r2SCAN+D3(BJ) run on Mg2SeI2 (R-3m), two-dimensional crystal, 1L finished: cleavage energy Ecl = 0.22 J/m^2